Cs2I4O11 (space group P21/c), Ho on Cs's site, site 4e at 0.37 0.25 0.43 / HSE06 (remark: further charges may be stable; 4f levels left out) / ε(2+/0) − Ev: 2.35 eV / Ec − ε(2+/0): 1.98 eV
LaMg2H7 (space group P41212) / r2SCAN / energy above the ground-state hull: 0.0 meV per atom / crystal binding energy relative to isolated atoms: 2.80 eV per atom / density: 3.38 g/cm³; vs measured: density 3.349 g/cm³
YCr7Sn8TaAs7O48 (space group Cmm2) / r2SCAN+U / density: 6.21 g/cm³ / formation energy ΔEcp relative to the most competing phases: 75 meV per atom
Z-phase CrNbN / r2SCAN / rms displacement of Cr along c at 298 K: 0.050 Å / rms displacement of Cr perpendicular to c at 298 K: 0.058 Å / rms displacement of Nb along c at 298 K: 0.054 Å / rms displacement of Nb perpendicular to c at 298 K: 0.049 Å / rms displacement of N along c at 298 K: 0.063 Å / rms displacement of N perpendicular to c at 298 K: 0.057 Å
CuGa2AsS2 (space group I-4m2) / HSE06 / magnetic moment per atom: 0.0 μ_B/atom
Nd3Au3Bi4 (space group I-43d) / r2SCAN+rVV10 / shear elastic modulus: 40.0 GPa / Young's modulus E: 102 GPa / Poisson's ratio σ: 0.28 / density: 11.6 g/cm³ / bulk modulus −V(∂P/∂V): 78.5 GPa / Ranganathan–Ostoja-Starzewski anisotropy index: 0.03
MnCrSeO6 (space group P21212) / r2SCAN+U+rVV10 / magnetic moment per atom: 0.0 μ_B/atom
AuAlBi (space group P4/nmm) / r2SCAN / imaginary part of the interband dielectric function at 3 eV: 15 / imaginary part of the interband dielectric function at 5 eV: 3.7
Ge2As2Te5 (space group P-3m1) / B3LYP / calculated Eg: 1.0 eV
C18H20N4O8 (space group P-1) / r2SCAN+rVV10 / Pugh's ratio B/G: 2.23 / compressional wave velocity: 3.79 km/s / transverse elastic wave velocity vt: 2.01 km/s / mean sound velocity vm: 2.25 km/s / θ_Debye: 323 K / lower limit of lattice thermal conductivity: 1.0 W/m·K
Hf3C2 (space group R-3m) / r2SCAN / imaginary part of the interband dielectric function at 0.5 eV: 20 / imaginary part of the interband dielectric function at 0.75 eV: 31 / imaginary part of the interband dielectric function at 1 eV: 28 / imaginary part of the interband dielectric function at 1.25 eV: 15 / imaginary part of the interband dielectric function at 1.5 eV: 12 / imaginary part of the interband dielectric function at 2 eV: 15
TaTe3 (space group Cmcm) / r2SCAN+rVV10 / elastic stiffness C11: 114 GPa / elastic stiffness C12: 9.8 GPa / elastic stiffness C13: 25.4 GPa / elastic stiffness C22: 51.6 GPa / elastic stiffness C23: 19.3 GPa / elastic stiffness C33: 142 GPa
Nb2Pt3S6Se4 (space group P3m1), neutral S vacancy (site 3 of 6), relative to the pure elements, supercell of 45 atoms / vdW-DF3-opt2 (remark: doubtful: it includes the strain energy of another functional's geometry) / energy of formation: 2.0 eV
amorphous silicon magnesium lanthanum oxide (Si0.66Mg0.26La0.08O1.7) / r2SCAN+rVV10 (remark: a learned potential made the glass; this method failed its lab check; its conductivities tend to be low) / Allen-Feldman thermal conductivity at room temperature: 0.865 W/m·K / thermal diffusivity α at room temperature: 0.436 mm²/s
Y2PtGe6 (space group Cmce) / r2SCAN / nearest-neighbour Ge–Ge distance: 2.45 Å / nearest-neighbour Pt–Ge distance: 2.46 Å / nearest-neighbour Y–Ge distance: 2.97 Å
aluminum monotelluride (AlTe) (space group R3m) / r2SCAN+rVV10 / calculated min. direct gap: 2.19 eV / bandgap calculated with spin–orbit coupling (SOC): 1.05 eV
R-3m NaYS2(10-14) on Fm-3m PbF2(110) / r2SCAN+rVV10 with HSE06 band edges / VBO (film relative to the substrate): 2.29 eV
MnFeTe2 (space group P-4m2) / r2SCAN+rVV10 / avg. Bader vol. (Mn): 14.2 Å^3 / avg. Bader vol. (Fe): 14.9 Å^3 / avg. Bader vol. (Te): 38.8 Å^3
LaTiAlGe2 (space group I-4m2) / r2SCAN / mean net atomic charge of La from Bader analysis: 1.39 e / mean net atomic charge of Ti from Bader analysis: 1.15 e / mean net atomic charge of Al from Bader analysis: 1.16 e / mean net atomic charge of Ge from Bader analysis: -1.85 e
LaNiRh2Ga4 (space group R-3m) / r2SCAN / volume per atom: 17 Å³/atom
film of Co (110) (Fm-3m) on HfO2 (110) (Fm-3m) / r2SCAN+rVV10 with HSE06 band edges (remark: this method failed a lab check: a barrier's change between two metals on one substrate) / Schottky barrier to the conduction band: 1.84 eV / Schottky barrier to the valence band: 3.59 eV
Ba2WMoO8 (space group I-4) / r2SCAN / volume per atom: 17 Å³/atom
La3AgSiS7 (space group P63), Ag on La's site, in the growth that favours it most / r2SCAN with HSE06 band edges / formation energy at the VBM for charge state -1: 2.71 eV / formation energy at the VBM for charge state -2: 3.79 eV
La2SnP (space group Cmcm) / r2SCAN+rVV10 / D(EF) with spin-orbit interaction: 0.48 per eV per atom